{"compound": "Ti2GeSi3", "space_group": "C2221", "system": "at 600 K", "method": "DFT (r2SCAN)", "upper cut-off frequency enclosing 50% of the integrated spectral thermal conductivity κ(ω) [cm^-1]": 80, "upper cut-off frequency enclosing 90% of the integrated spectral thermal conductivity κ(ω) [cm^-1]": 229}
{"compound": "Al3Li4Ge3O12Cl sodalite", "system": "T/K = 300", "method": "DFT (r2SCAN)", "upper cut-off frequency enclosing 50% of the integrated spectral thermal conductivity κ(ω) [cm^-1]": 46, "upper cut-off frequency enclosing 90% of the integrated spectral thermal conductivity κ(ω) [cm^-1]": 92}
{"compound": "CuInO5P", "space_group": "Pnma, #62", "system": "T/K = 600", "method": "DFT (r2SCAN)", "upper cut-off frequency enclosing 50% of the integrated spectral thermal conductivity κ(ω) [cm^-1]": 52, "upper cut-off frequency enclosing 90% of the integrated spectral thermal conductivity κ(ω) [cm^-1]": 182}
{"compound": "ZnSnAsP", "space_group": "Cc", "system": "at 300 K", "method": "DFT (r2SCAN)", "upper cut-off frequency enclosing 50% of the integrated spectral thermal conductivity κ(ω) [cm^-1]": 36, "upper cut-off frequency enclosing 90% of the integrated spectral thermal conductivity κ(ω) [cm^-1]": 86}
{"compound": "IrGeP", "space_group": "Pmn21, #31", "system": "T/K = 600", "method": "DFT (r2SCAN)", "upper cut-off frequency enclosing 50% of the integrated spectral thermal conductivity κ(ω) [cm^-1]": 84, "upper cut-off frequency enclosing 90% of the integrated spectral thermal conductivity κ(ω) [cm^-1]": 160}
{"compound": "potassium tetraselenoantimonate", "space_group": "R3c, #161", "system": "T/K = 300", "method": "r2SCAN+rVV10", "upper cut-off frequency enclosing 50% of the integrated spectral thermal conductivity κ(ω) [cm^-1]": 35, "upper cut-off frequency enclosing 90% of the integrated spectral thermal conductivity κ(ω) [cm^-1]": 112}
{"compound": "ZrMnS3", "space_group": "P21/m, #11", "system": "T/K = 600", "method": "DFT (r2SCAN)", "upper cut-off frequency enclosing 50% of the integrated spectral thermal conductivity κ(ω) [cm^-1]": 60, "upper cut-off frequency enclosing 90% of the integrated spectral thermal conductivity κ(ω) [cm^-1]": 177}
{"compound": "MgAlO(PO4)", "space_group": "P21/c", "system": "at 600 K", "method": "DFT (r2SCAN)", "upper cut-off frequency enclosing 50% of the integrated spectral thermal conductivity κ(ω) [cm^-1]": 73, "upper cut-off frequency enclosing 90% of the integrated spectral thermal conductivity κ(ω) [cm^-1]": 226}
{"compound": "LiSr2(CN2)I3", "space_group": "Fd-3m", "system": "at 300 K", "method": "DFT (r2SCAN)", "upper cut-off frequency enclosing 50% of the integrated spectral thermal conductivity κ(ω) [cm^-1]": 31, "upper cut-off frequency enclosing 90% of the integrated spectral thermal conductivity κ(ω) [cm^-1]": 80}
{"compound": "Ca2Ba2As2O", "space_group": "I4/mmm, #139", "system": "T/K = 300", "method": "r2SCAN+rVV10", "upper cut-off frequency enclosing 50% of the integrated spectral thermal conductivity κ(ω) [cm^-1]": 45, "upper cut-off frequency enclosing 90% of the integrated spectral thermal conductivity κ(ω) [cm^-1]": 220}
{"compound": "PdMgBi2O6", "space_group": "P21/c, #14", "system": "T/K = 300", "method": "DFT (r2SCAN)", "upper cut-off frequency enclosing 50% of the integrated spectral thermal conductivity κ(ω) [cm^-1]": 41, "upper cut-off frequency enclosing 90% of the integrated spectral thermal conductivity κ(ω) [cm^-1]": 155}
{"compound": "NiSrC2", "space_group": "Amm2, #38", "system": "T/K = 600", "method": "DFT (r2SCAN)", "upper cut-off frequency enclosing 50% of the integrated spectral thermal conductivity κ(ω) [cm^-1]": 91, "upper cut-off frequency enclosing 90% of the integrated spectral thermal conductivity κ(ω) [cm^-1]": 203}
{"compound": "manganese fluorosilicate", "space_group": "R-3, #148", "system": "T/K = 300", "method": "r2SCAN+U", "upper cut-off frequency enclosing 50% of the integrated spectral thermal conductivity κ(ω) [cm^-1]": 49, "upper cut-off frequency enclosing 90% of the integrated spectral thermal conductivity κ(ω) [cm^-1]": 221}
{"compound": "NaP4N7", "space_group": "C2/c, #15", "system": "T/K = 600", "method": "DFT (r2SCAN)", "upper cut-off frequency enclosing 50% of the integrated spectral thermal conductivity κ(ω) [cm^-1]": 98, "upper cut-off frequency enclosing 90% of the integrated spectral thermal conductivity κ(ω) [cm^-1]": 417}
{"compound": "ErKS2", "space_group": "R-3m, #166", "system": "T/K = 300", "method": "r2SCAN+rVV10", "upper cut-off frequency enclosing 50% of the integrated spectral thermal conductivity κ(ω) [cm^-1]": 64, "upper cut-off frequency enclosing 90% of the integrated spectral thermal conductivity κ(ω) [cm^-1]": 126}
{"compound": "wurtzstannite HgCu2GeS4", "system": "T/K = 300", "method": "DFT (r2SCAN)", "upper cut-off frequency enclosing 50% of the integrated spectral thermal conductivity κ(ω) [cm^-1]": 25, "upper cut-off frequency enclosing 90% of the integrated spectral thermal conductivity κ(ω) [cm^-1]": 72}
{"compound": "TiO7I2", "space_group": "Cmc21, #36", "system": "T/K = 300", "method": "r2SCAN+rVV10", "upper cut-off frequency enclosing 50% of the integrated spectral thermal conductivity κ(ω) [cm^-1]": 50, "upper cut-off frequency enclosing 90% of the integrated spectral thermal conductivity κ(ω) [cm^-1]": 312}
{"compound": "molybdenum trifluoride", "space_group": "R-3c, #167", "system": "T/K = 600", "method": "r2SCAN+U", "upper cut-off frequency enclosing 50% of the integrated spectral thermal conductivity κ(ω) [cm^-1]": 65, "upper cut-off frequency enclosing 90% of the integrated spectral thermal conductivity κ(ω) [cm^-1]": 258}
{"compound": "GeSiTe3", "space_group": "P-31m, #162", "system": "T/K = 300", "method": "r2SCAN+rVV10", "upper cut-off frequency enclosing 50% of the integrated spectral thermal conductivity κ(ω) [cm^-1]": 34, "upper cut-off frequency enclosing 90% of the integrated spectral thermal conductivity κ(ω) [cm^-1]": 73}
{"compound": "ordered Ba0.25Sr2.75AlO4F", "space_group": "P422, #89", "system": "T/K = 300", "method": "DFT (r2SCAN)", "upper cut-off frequency enclosing 50% of the integrated spectral thermal conductivity κ(ω) [cm^-1]": 63, "upper cut-off frequency enclosing 90% of the integrated spectral thermal conductivity κ(ω) [cm^-1]": 406}
{"compound": "zinc carbonate", "space_group": "Pnma, #62", "system": "T/K = 600", "method": "DFT (r2SCAN)", "upper cut-off frequency enclosing 50% of the integrated spectral thermal conductivity κ(ω) [cm^-1]": 76, "upper cut-off frequency enclosing 90% of the integrated spectral thermal conductivity κ(ω) [cm^-1]": 283}
{"compound": "Al2Sr5As6", "space_group": "Pbam, #55", "system": "T/K = 300", "method": "r2SCAN+rVV10", "upper cut-off frequency enclosing 50% of the integrated spectral thermal conductivity κ(ω) [cm^-1]": 44, "upper cut-off frequency enclosing 90% of the integrated spectral thermal conductivity κ(ω) [cm^-1]": 117}
{"compound": "InSiTe", "space_group": "R-3m, #166", "system": "T/K = 600", "method": "r2SCAN+rVV10", "upper cut-off frequency enclosing 50% of the integrated spectral thermal conductivity κ(ω) [cm^-1]": 48, "upper cut-off frequency enclosing 90% of the integrated spectral thermal conductivity κ(ω) [cm^-1]": 189}
{"compound": "Cr5AlSe8", "space_group": "F-43m, #216", "system": "T/K = 600", "method": "DFT (r2SCAN)", "upper cut-off frequency enclosing 50% of the integrated spectral thermal conductivity κ(ω) [cm^-1]": 41, "upper cut-off frequency enclosing 90% of the integrated spectral thermal conductivity κ(ω) [cm^-1]": 99}
{"compound": "Ba2PO3N", "space_group": "Pnma, #62", "system": "T/K = 300", "method": "DFT (r2SCAN)", "upper cut-off frequency enclosing 50% of the integrated spectral thermal conductivity κ(ω) [cm^-1]": 44, "upper cut-off frequency enclosing 90% of the integrated spectral thermal conductivity κ(ω) [cm^-1]": 230}
{"compound": "Zn2MgK2Se4", "space_group": "C2/m, #12", "system": "T/K = 300", "method": "r2SCAN+rVV10", "upper cut-off frequency enclosing 50% of the integrated spectral thermal conductivity κ(ω) [cm^-1]": 45, "upper cut-off frequency enclosing 90% of the integrated spectral thermal conductivity κ(ω) [cm^-1]": 147}
{"compound": "In2NiSe4", "space_group": "P1, #1", "system": "T/K = 600", "method": "r2SCAN+rVV10", "upper cut-off frequency enclosing 50% of the integrated spectral thermal conductivity κ(ω) [cm^-1]": 33, "upper cut-off frequency enclosing 90% of the integrated spectral thermal conductivity κ(ω) [cm^-1]": 67}
{"compound": "SnBeAsP", "space_group": "I212121, #24", "system": "T/K = 300", "method": "DFT (r2SCAN)", "upper cut-off frequency enclosing 50% of the integrated spectral thermal conductivity κ(ω) [cm^-1]": 51, "upper cut-off frequency enclosing 90% of the integrated spectral thermal conductivity κ(ω) [cm^-1]": 89}
{"compound": "CuZn2AlS4", "space_group": "I-42m", "system": "at 300 K", "method": "DFT (r2SCAN)", "upper cut-off frequency enclosing 50% of the integrated spectral thermal conductivity κ(ω) [cm^-1]": 39, "upper cut-off frequency enclosing 90% of the integrated spectral thermal conductivity κ(ω) [cm^-1]": 69}
{"compound": "HoTlSe2", "space_group": "R-3m, #166", "system": "T/K = 300", "method": "r2SCAN+rVV10", "upper cut-off frequency enclosing 50% of the integrated spectral thermal conductivity κ(ω) [cm^-1]": 38, "upper cut-off frequency enclosing 90% of the integrated spectral thermal conductivity κ(ω) [cm^-1]": 144}
{"compound": "ScRbO2", "space_group": "R-3m, #166", "system": "T/K = 600", "method": "DFT (r2SCAN)", "upper cut-off frequency enclosing 50% of the integrated spectral thermal conductivity κ(ω) [cm^-1]": 91, "upper cut-off frequency enclosing 90% of the integrated spectral thermal conductivity κ(ω) [cm^-1]": 298}
{"compound": "AlNd2O3N", "space_group": "I4mm, #107", "system": "T/K = 300", "method": "DFT (r2SCAN)", "upper cut-off frequency enclosing 50% of the integrated spectral thermal conductivity κ(ω) [cm^-1]": 76, "upper cut-off frequency enclosing 90% of the integrated spectral thermal conductivity κ(ω) [cm^-1]": 415}